Calculated properties

C$_4$H$_6$N$_4$O$_3$S$_2$ (space group P$\bar{1}$, #2) by rev-vdW-DF2 -> calculated lowest direct bandgap 3.339 eV
B$_2$NAs (space group C2, #5), ultrathin sheet, 1 layer by HSE06@PBE -> calculated lowest direct bandgap 2.151 eV
MgSnSb2 (space group I-42d), (110) surface, 6.9 Å film by DFT-LDA -> calculated lowest direct bandgap 0.332 eV
VNbO$_5$ (space group P4/nmm, #129) by MN12-SX -> calculated lowest direct bandgap 3.308 eV
RbMgSbCl$_6$ (space group P312, #149) by DD-PBE0 -> calculated lowest direct bandgap 5.752 eV
ordered Al$_2$CS$_{0.5}$Se$_{0.5}$ (space group I$\bar{4}$, #82), +1.8% shear strain between [100] and [001] by HSE06 hybrid DFT -> calculated lowest direct bandgap 2.272 eV
MgCd$_3$Hg$_2$Se$_6$ (space group P3m1, #156) by N12 (remark: doubtful: the gap is so narrow that the bands may be crossed or inverted) -> calculated lowest direct bandgap 0.068 eV
LiAgZnSiSe$_3$Te (space group P1, #1) by r2SCAN+SOC -> calculated lowest direct bandgap 1.308 eV